First-principles data

We ran the Boltzmann equation for a metal (on r²SCAN's electron-phonon coupling, with PBEsol's spin-orbit correction) on C$_{2}$Ta$_{2}$Zr (Immm) and found that its r2SCAN electron mean free path at 300 K, including any spin-orbit correction is 8.8 nm, its phonon-limited electrical resistivity at 300 K is 19.90 μΩ cm, its r2SCAN resistivity of a square wire of width 8 nm at 300 K, including any spin-orbit correction is 21.8 μΩ cm, its τ$_{Drude}$ (300 K, r2SCAN, SOC-corrected where applicable) is 14.4 fs, its maximum-to-minimum directional resistivity ratio from r2SCAN with any spin-orbit coupling correction is 3.49 and its r2SCAN electron-phonon resistivity at 300 K in the lowest-resistivity direction, including any SOC correction is 12.88 μΩ cm. We ran phonons alone in r²SCAN, at 300 K on Al$_{2}$C$_{3}$Ti$_{5}$ MAX phase and found that its r2SCAN electron mean free path at 300 K, including any spin-orbit correction is 12.2 nm and its phonon-limited electrical resistivity at 300 K is 15.58 μΩ cm. When N$_{5}$Sc$_{4}$Ta (Immm) is calculated with the Boltzmann equation for a metal (on r²SCAN's electron-phonon coupling, with PBEsol's spin-orbit correction), the r2SCAN electron mean free path at 300 K, including any spin-orbit correction is 5.1 nm, the phonon-limited electrical resistivity at 300 K (r2SCAN, including any spin-orbit correction) is 48.06 μΩ cm, the r2SCAN resistivity of a square wire of width 8 nm at 300 K, including any spin-orbit correction is 37.7 μΩ cm, the τ$_{Drude}$ (300 K, r2SCAN, SOC-corrected where applicable) is 5.1 fs, the electrical resistivity anisotropy ratio (max/min) is 3.72 and the electron-phonon resistivity at 300 K along the direction of highest conductivity is 30.86 μΩ cm. When Ca$_{2}$P$_{3}$Pt$_{7}$Sc (I$\bar{4}$m2) is calculated with the Boltzmann equation for a metal (on r²SCAN's electron-phonon coupling, with PBEsol's spin-orbit correction), the r2SCAN electron mean free path at 300 K, including any spin-orbit correction is 6.1 nm, the phonon-limited electrical resistivity at 300 K is 62.27 μΩ cm, the r2SCAN resistivity of a square wire of width 8 nm at 300 K, including any spin-orbit correction is 71.8 μΩ cm, the τ$_{Drude}$ (300 K, r2SCAN, SOC-corrected where applicable) is 13.4 fs, the maximum-to-minimum directional resistivity ratio from r2SCAN with any spin-orbit coupling correction is 3.31 and the r2SCAN electron-phonon resistivity at 300 K in the lowest-resistivity direction, including any SOC correction is 47.78 μΩ cm. We ran the Boltzmann equation for a metal (on r²SCAN's electron-phonon coupling, with PBEsol's spin-orbit correction) on Hf$_{3}$InN (Cmcm) and found that its r2SCAN electron mean free path at 300 K, including any spin-orbit correction is 5.6 nm, its phonon-limited electrical resistivity at 300 K is 31.97 μΩ cm, its r2SCAN resistivity of a square wire of width 8 nm at 300 K, including any spin-orbit correction is 23.5 μΩ cm, its τ$_{Drude}$ (300 K, r2SCAN, SOC-corrected where applicable) is 11.3 fs, its maximum-to-minimum directional resistivity ratio from r2SCAN with any spin-orbit coupling correction is 5.09 and its r2SCAN electron-phonon resistivity at 300 K in the lowest-resistivity direction, including any SOC correction is 16.53 μΩ cm. When C$_{5}$Ti$_{4}$Zr (C2/m) is calculated with phonons alone in r²SCAN, at 300 K, the r2SCAN electron mean free path at 300 K, including any spin-orbit correction is 19.2 nm and the phonon-limited electrical resistivity at 300 K is 14.82 μΩ cm. We ran phonons alone in r²SCAN, at 300 K on CNb$_{2}$P (P6$_{3}$/mmc) and found that its r2SCAN electron mean free path at 300 K, including any spin-orbit correction is 7.2 nm and its phonon-limited electrical resistivity at 300 K is 18.24 μΩ cm. We ran phonons alone in r²SCAN, at 300 K on In$_{3}$Ni$_{2}$ (P$\bar{3}$m1) and found that its r2SCAN electron mean free path at 300 K, including any spin-orbit correction is 21.8 nm and its phonon-limited electrical resistivity at 300 K is 7.18 μΩ cm.